Calculated properties

PtSnS4 in P2/c
functional: r2SCAN+rVV10
BTE-calculated LTC along the a axis at 300 K using r2SCAN: 1.70 W/m-K
b-axis κ_l at T = 300 K obtained by solving the BTE with the r²SCAN functional: 30.50 W/m-K
lattice thermal conductivity κ_L in the c direction at 300 K from the phonon BTE with the r2SCAN functional: 33.50 W/m-K
phonon mean-free-path at a normalised accumulated thermal conductivity of 0.5 at 300 K (Peierls–Boltzmann equation, r²SCAN): 103.9 nm
average lattice thermal conductivity κ_L at 300 K without isotope scattering (Boltzmann transport equation, r2SCAN): 22.54 W/m-K
four-phonon contribution to the total scattering rate of heat-carrying phonons at 300 K (BTE, r2SCAN): 4.0 %

Al2(CN2)3 in R-3c
functional: r2SCAN
BTE-calculated LTC along the a axis at 300 K using r2SCAN: 12.59 W/m-K
b-axis κ_l at T = 300 K obtained by solving the BTE with the r²SCAN functional: 12.59 W/m-K
lattice thermal conductivity κ_L in the c direction at 300 K from the phonon BTE with the r2SCAN functional: 18.84 W/m-K
phonon mean-free-path at a normalised accumulated thermal conductivity of 0.5 at 300 K (Peierls–Boltzmann equation, r²SCAN): 28.8 nm
average lattice thermal conductivity κ_L at 300 K without isotope scattering (Boltzmann transport equation, r2SCAN): 14.69 W/m-K
four-phonon contribution to the total scattering rate of heat-carrying phonons at 300 K (BTE, r2SCAN): 14.8 %